First-principles data

C₄H₈AgFN₈ (P1̄) by HSE06 → calculated band gap E_g 5.12 eV
NbNi₉Sn₂ (P4/mmm) by r²SCAN → lightness (L*) 82, a* 3, CIELAB b* (+ yellow, − blue) 3, C* value in CIELAB color space 5
Cs₅NpS₆ (C2/m) by r2SCAN+rVV10 → E(VB) − E(VB−1) 0.00 eV
C₈H₁₃ClN₂O₄Pd (P2₁/m) by r2SCAN+SOC → r2SCAN+SOC band gap 4.10 eV
SrPtWO₆ (P312) by r2SCAN shifted to the HSE06 gap → index of refraction at 589 nm for light polarized perpendicular to the c-axis 2.36, c-axis refractive index at 589 nm 2.08
Sc₂Cu₆Ge (C2/m), -1.5% uniaxial strain along [100] by GGA-PBEsol (remark: doubtful) → total energy per atom referenced to zero strain 1.667 meV atom⁻¹
YTaVFe3 (R3m) by GGA-PBEsol → bulk elastic modulus 172 GPa
TiNiCuZn (F4̄3m) by r²SCAN → Ni–Zn nearest-neighbor distance 2.54 Å, Ti–Cu nearest-neighbor distance 2.54 Å, Ti–Ni nearest-neighbor distance 2.54 Å
KTl₂AlF₆ (Fm3̄m) by r²SCAN → number of electrons in occupied 3p states per K atom 6.0, occupied K 3p band center relative to the valence band maximum -10.02 eV, number of electrons in occupied 6s states per Tl atom 1.8, occupied Tl 6s band center relative to the valence band maximum -1.78 eV, number of electrons in occupied 6p states per Tl atom 0.4, occupied Tl 6p band center relative to the valence band maximum -2.43 eV
ScRhCu4 (F-43m) by r²SCAN → reflectivity at 450 nm 59 %, reflectivity at 550 nm 61 %, reflectivity at 633 nm 49 %, reflectivity at 650 nm 49 %
FeCo4ZnGa2 (P4/mmm) by r²SCAN (remark: doubtful) → bulk elastic modulus 168 GPa
C₁₄H₁₄CuN₄O₆ (P1̄) by r2SCAN+rVV10 → V_zz(Cu) -18.1 ×10²¹ V/m², Cu quadrupolar asymmetry parameter η_Q 0.48, magnitude of C_Q(Cu) 96.5 MHz, maximum copper nuclear quadrupole resonance (NQR) frequency 50.0 MHz
Bi₂InTe₄ (R3̄m) by r2SCAN+rVV10 → V/N 33.6 Å³ per atom
(NS₂)(AsF₆) (C2/m) by r2SCAN+rVV10 → V/N 15.1 Å³ per atom
MgZn₂Se₃ (P3m1) by LDA → lowest optical phonon frequency at Γ (imaginary shown as negative) 44.56 cm⁻¹
amorphous Zr₀.₅₇Ta₀.₂₇Si₀.₁Nb₀.₀₆Ox by r2SCAN+rVV10 (remark: a learned potential made the glass; this method failed its lab check; its conductivities tend to be low) → AF thermal conductivity at 100 K 0.407 W/(m K), AF thermal conductivity at 150 K 0.569 W/(m K), AF thermal conductivity at 200 K 0.687 W/(m K), AF thermal conductivity at 250 K 0.772 W/(m K), AF thermal conductivity at 400 K 0.914 W/(m K), AF thermal conductivity at 500 K 0.959 W/(m K)
Y₆MgSi₂S₁₄ (P3) by r²SCAN → elastic stiffness constant C15 -1.5 GPa
AlNS₂Cl₄ (Pnma) by r2SCAN+rVV10 → E_form -0.88 eV per atom
MoIr₂ (Pnma) by r²SCAN → reflectivity at 450 nm 65 %, reflectivity at 550 nm 62 %, reflectivity at 633 nm 62 %, reflectivity at 650 nm 62 %
α-Zr (P63/mmc) by r²SCAN → isotropic shear modulus 40.5 GPa, isotropic Young's modulus 106 GPa, Poisson's ratio (polycrystalline average) 0.313, second-order elastic constant C11 152 GPa, second-order elastic constant C12 64.1 GPa, second-order elastic constant C13 63.5 GPa; vs measured: shear modulus 34.8 GPa, Young's modulus 96 GPa (hcp), Poisson's ratio 0.34 (298 K), C11 143.5 GPa (alpha, hcp, single crystal, 292.85 K, adiabatic), C12 73.04 GPa (α (hcp), single crystal, 298 K, adiabatic), C13 65.4 GPa (α, single crystal)
PtO2F (C2221) by GGA-PBEsol → lowest optical phonon frequency at Γ (imaginary shown as negative) 77.16 cm⁻¹
Ba8Rh3Ag2 (C2/m) by r²SCAN → number of electrons in occupied 5p states per Ba atom 6.0, mean energy of the filled barium 5p states measured from the Fermi level -13.90 eV, number of electrons in occupied 4d states per Rh atom 9.1, mean energy of the filled rhodium 4d states measured from the Fermi level -1.53 eV, number of electrons in occupied 4d states per Ag atom 9.9, mean energy of the filled silver 4d states measured from the Fermi level -4.88 eV
C4HN5 (P21/c), at 6 GPa by DD-r2SCANH → calculated band gap E_g 6.07 eV
Ag₃PSe₄ (P4̄3m) by AM05 → bulk elastic modulus 52 GPa
Cs₂GeO₂S (C2/m) by r2SCAN+rVV10 → energy above the convex hull 32 meV atom⁻¹, cohesive energy 4.08 eV per atom, crystallographic density D_x 4.18 g/cc
Ta₃Nb₇ (C2/m) by r²SCAN → crystallographic density D_x 10.99 g/cc, energy above the convex hull of competing phases 5 meV atom⁻¹, cohesive energy 6.89 eV per atom, DOS at E_F 1.33 per eV per atom
P-4m2 Ga2AsP(001) [zincblende (100)] on P21/c Bi2O3(10-1) by r2SCAN+rVV10 with HSE06 band edges → VBO (film − the substrate) 1.86 eV
KNbI₃Cl₃ (R3m) by r2SCAN+rVV10 → V_zz(Cl) 7.53 ×10²¹ V/m², Cl quadrupolar asymmetry parameter η_Q 0.37, magnitude of C_Q(Cl) 14.9 MHz, maximum chlorine nuclear quadrupole resonance (NQR) frequency 7.61 MHz
Y₂Se₂Te (Immm) by r²SCAN (remark: doubtful) → directionally averaged hole effective mass (harmonic mean) 0.347 m0
La₁₆WMo₇O₄₈ (Cm) by HSE06 → E_form -2.95 eV per atom
C₁₀H₁₁BrO₂ (P2₁) by r2SCAN+rVV10 → C–H nearest-neighbor distance 1.09 Å, C–O nearest-neighbor distance 1.22 Å, C–C nearest-neighbor distance 1.34 Å, C–Br nearest-neighbor distance 1.88 Å
RbLaW₂O₈ (C2/m), rubidium-site barium (Ba_Rb) by HSE06 (remark: further charges may be stable) → transition level ε(+/0) measured from the VBM 4.44 eV, transition level ε(+/0) measured down from the CBM 0.76 eV